- intermetallic Ba3Pt2Zn4 (C2/m, monoclinic): r2SCAN energy above the convex hull 37 meV per atom, cohesive energy E_c 3.14 eV/atom, DOS at E_F 0.67 per eV per atom, Sommerfeld parameter γ from the bare DOS at E_F 14.31 mJ/(mol K²), crystallographic density D_x 7.33 g/cm³, formation energy with SOC -0.522 eV/atom
- Co3Ni2Rh (Fddd): r2SCAN energy above the convex hull 30 meV per atom, cohesive energy E_c 4.82 eV/atom, DOS at E_F 0.81 per eV per atom, Sommerfeld parameter γ from the bare DOS at E_F 11.40 mJ/(mol K²), crystallographic density D_x 9.69 g/cm³
- strontium zinc nitride (SrZn2N2) (P-3m1, trigonal): PBEsol standard entropy at 298.15 K 124.20 J/(mol K)
- YMg3Co (P21/m): r2SCAN energy above the convex hull 111 meV per atom, cohesive energy E_c 2.78 eV/atom, DOS at E_F 0.56 per eV per atom, Sommerfeld parameter γ from the bare DOS at E_F 6.60 mJ/(mol K²), crystallographic density D_x 3.42 g/cm³
- lanthanum platinum germanide (La2Pt8Ge) (Amm2, orthorhombic): r2SCAN energy above the convex hull 0.0 meV per atom, cohesive energy E_c 6.15 eV/atom, DOS at E_F 0.44 per eV per atom, Sommerfeld parameter γ from the bare DOS at E_F 11.4 mJ/(mol K²), crystallographic density D_x 15.16 g/cm³, formation energy with SOC -0.915 eV/atom
- CaAu (Cmcm): r2SCAN entropy of lattice vibrations at 50 K 16.6 J/(mol K), entropy of lattice vibrations at 100 K 39.4 J/(mol K), entropy of lattice vibrations at 200 K 69.8 J/(mol K), entropy of lattice vibrations at 298 K 88.8 J/(mol K), entropy of lattice vibrations at 600 K 123.2 J/(mol K), entropy of lattice vibrations at 1000 K 148.6 J/(mol K)
- intermetallic BaSrAu2In2 (P-3m1, trigonal): r2SCAN energy above the convex hull 56 meV per atom, cohesive energy E_c 3.26 eV/atom, DOS at E_F 0.81 per eV per atom, Sommerfeld parameter γ from the bare DOS at E_F 11.46 mJ/(mol K²), crystallographic density D_x 8.04 g/cm³, formation energy with SOC -0.696 eV/atom
- barium hafnium oxide (Ba4Hf3O10) (I4/mmm, tetragonal): r2SCAN entropy of lattice vibrations at 50 K 42 J/(mol K), entropy of lattice vibrations at 100 K 143 J/(mol K), entropy of lattice vibrations at 200 K 320 J/(mol K), entropy of lattice vibrations at 298 K 452 J/(mol K), entropy of lattice vibrations at 600 K 722 J/(mol K), entropy of lattice vibrations at 1000 K 932 J/(mol K)
- intermetallic Nb2Mn3Pt (P6_3/mmc, hexagonal): r2SCAN energy above the convex hull 37 meV per atom, cohesive energy E_c 5.00 eV/atom, DOS at E_F 0.69 per eV per atom, Sommerfeld parameter γ from the bare DOS at E_F 9.78 mJ/(mol K²), crystallographic density D_x 9.92 g/cm³, formation energy with SOC -0.300 eV/atom
- intermetallic TaMn3Ni12 (P4/mmm, tetragonal): r2SCAN energy above the convex hull 8 meV per atom, cohesive energy E_c 4.82 eV/atom, DOS at E_F 0.55 per eV per atom, Sommerfeld parameter γ from the bare DOS at E_F 20.8 mJ/(mol K²), crystallographic density D_x 9.55 g/cm³, formation energy with SOC -0.230 eV/atom
- zinc-blende ZnSe (F-43m): a learned potential, quasi-harmonic to first order, at constant pressure, without any electrons' part, on a structure that the potential relaxed and DFT didn't heat capacity at constant pressure at 300 K by a learned potential 47.4 J/(mol K); vs experiment: heat capacity 49 J/(mol K) (sphalerite)
- copper vanadium oxide (CuV6O15) (P-1, triclinic): r2SCAN+U energy above the convex hull 18 meV per atom, DOS at E_F 0.21 per eV per atom, Sommerfeld parameter γ from the bare DOS at E_F 11.0 mJ/(mol K²), crystallographic density D_x 3.86 g/cm³
- CoNiCuAl3 (P4mm): PBEsol+DMFT electronic specific heat coefficient 9.834 mJ/(mol K²)
- TiNbZn4 (F-43m): PBEsol+DMFT electronic specific heat coefficient 22.398 mJ/(mol K²)
- C18 Cu1 K17 N18 O18 (C2, monoclinic): a learned potential, harmonic, on a structure that the potential relaxed and DFT didn't upper-to-lower edge frequency ratio of the lowest phonon band gap (machine-learning potential, 1 if no gap) 1.55, vibrational zero-point energy calculated with a machine learning force field 107.9 meV per atom, harmonic lattice entropy at 298 K from ML force field phonons 1368 J/(mol K)
- Na8SnSb4 (Fd-3m): r2SCAN+rVV10 isochoric molar heat capacity at 50 K 144 J/(mol K), isochoric molar heat capacity at 100 K 251 J/(mol K), isochoric molar heat capacity at 200 K 303 J/(mol K), isochoric molar heat capacity at 298 K 315 J/(mol K), isochoric molar heat capacity at 600 K 321 J/(mol K), isochoric molar heat capacity at 1000 K 324 J/(mol K)
- Sn2P2S6 (P21/c): r2SCAN entropy of lattice vibrations at 50 K 52 J/(mol K), entropy of lattice vibrations at 100 K 125 J/(mol K), entropy of lattice vibrations at 200 K 239 J/(mol K), entropy of lattice vibrations at 298 K 321 J/(mol K), entropy of lattice vibrations at 600 K 482 J/(mol K), entropy of lattice vibrations at 1000 K 606 J/(mol K)
- manganese sulfide (Mn17S18) (R-3m, rhombohedral): r2SCAN energy above the convex hull 41 meV per atom, cohesive energy E_c 4.14 eV/atom, DOS at E_F 0.41 per eV per atom, Sommerfeld parameter γ from the bare DOS at E_F 34.3 mJ/(mol K²), crystallographic density D_x 4.18 g/cm³
- intermetallic Ba3Zn4Al2 (C2/m, monoclinic): r2SCAN energy above the convex hull 12 meV per atom, cohesive energy E_c 2.38 eV/atom, DOS at E_F 0.60 per eV per atom, Sommerfeld parameter γ from the bare DOS at E_F 12.78 mJ/(mol K²), crystallographic density D_x 4.78 g/cm³
- O12 S3 V1 (P-1, triclinic): r2SCAN+rVV10 entropy of lattice vibrations at 50 K 30 J/(mol K), entropy of lattice vibrations at 100 K 86 J/(mol K), entropy of lattice vibrations at 200 K 195 J/(mol K), entropy of lattice vibrations at 298 K 286 J/(mol K), entropy of lattice vibrations at 600 K 498 J/(mol K), entropy of lattice vibrations at 1000 K 682 J/(mol K)
- copper tin phosphide (Cu5SnP) (P4/mmm, tetragonal): r2SCAN energy above the convex hull 43 meV per atom, cohesive energy E_c 3.74 eV/atom, DOS at E_F 0.25 per eV per atom, Sommerfeld parameter γ from the bare DOS at E_F 4.06 mJ/(mol K²), crystallographic density D_x 8.02 g/cm³, formation energy with SOC -0.009 eV/atom
- strontium silver silicide (SrAg4Si2) (Cmmm, orthorhombic): r2SCAN energy above the convex hull 34 meV per atom, cohesive energy E_c 3.42 eV/atom, DOS at E_F 0.34 per eV per atom, Sommerfeld parameter γ from the bare DOS at E_F 5.60 mJ/(mol K²), crystallographic density D_x 7.04 g/cm³
- CaAu2GaAl (P4/nmm): r2SCAN energy above the convex hull 0.0 meV per atom, cohesive energy E_c 3.73 eV/atom, DOS at E_F 0.39 per eV per atom, Sommerfeld parameter γ from the bare DOS at E_F 4.60 mJ/(mol K²), crystallographic density D_x 8.74 g/cm³, formation energy with SOC -0.682 eV/atom
- lithium tantalum oxide (Li4TaO5) (I4/m, tetragonal): r2SCAN energy above the convex hull 110 meV per atom, cohesive energy E_c 5.22 eV/atom, DOS at E_F 0.21 per eV per atom, Sommerfeld parameter γ from the bare DOS at E_F 4.9 mJ/(mol K²), crystallographic density D_x 5.31 g/cm³, formation energy with SOC -2.376 eV/atom
- Co2Ta9S6 (P-62m): r2SCAN energy above the convex hull 0.0 meV per atom, cohesive energy E_c 6.64 eV/atom, DOS at E_F 0.37 per eV per atom, Sommerfeld parameter γ from the bare DOS at E_F 14.8 mJ/(mol K²), crystallographic density D_x 10.63 g/cm³, formation energy with SOC -0.829 eV/atom
- Cu3O4 (Ibam): r2SCAN energy above the convex hull 79 meV per atom, cohesive energy E_c 3.88 eV/atom, DOS at E_F 0.32 per eV per atom, Sommerfeld parameter γ from the bare DOS at E_F 5.32 mJ/(mol K²), crystallographic density D_x 5.65 g/cm³
- yttrium titanium germanide (Y2Ti3Ge4) (P2_1/c, monoclinic): r2SCAN energy above the convex hull 0.0 meV per atom, cohesive energy E_c 5.08 eV/atom, DOS at E_F 0.55 per eV per atom, Sommerfeld parameter γ from the bare DOS at E_F 11.79 mJ/(mol K²), crystallographic density D_x 6.01 g/cm³
- Fe6NiPtN2 (I4/mmm): PBEsol+DMFT electronic specific heat coefficient 209.6 mJ/(mol K²)
- gadolinium copper silicide (GdCuSi2) (Cmcm, orthorhombic): r2SCAN energy above the convex hull 20 meV per atom, cohesive energy E_c 4.93 eV/atom, DOS at E_F 0.22 per eV per atom, Sommerfeld parameter γ from the bare DOS at E_F 2.08 mJ/(mol K²), crystallographic density D_x 6.75 g/cm³
- sodium molybdenum chloride (Na3MoCl6) (P-31c, trigonal): r2SCAN+U+rVV10 isochoric molar heat capacity at 50 K 76 J/(mol K), isochoric molar heat capacity at 100 K 158 J/(mol K), isochoric molar heat capacity at 200 K 218 J/(mol K), isochoric molar heat capacity at 298 K 234 J/(mol K), isochoric molar heat capacity at 600 K 246 J/(mol K), isochoric molar heat capacity at 1000 K 248 J/(mol K)
- Th2Fe2In (Cmmm), double counting: fixed, bands: r2scan, kelvin: 600: r2SCAN+DMFT at 600 K with a fixed double counting spectral weight on magnetic ions normalised to the total at the poorer edge of the DMFT energy gap, assigned 0 if there is no gap or a broad band sets it 0.00 %, electronic heat capacity coefficient by DMFT 33.5 mJ/(mol K²)
- intermetallic V6W5Mo (Immm, orthorhombic): r2SCAN energy above the convex hull 5 meV per atom, cohesive energy E_c 6.21 eV/atom, DOS at E_F 0.80 per eV per atom, Sommerfeld parameter γ from the bare DOS at E_F 22.7 mJ/(mol K²), crystallographic density D_x 12.7 g/cm³, formation energy with SOC -0.079 eV/atom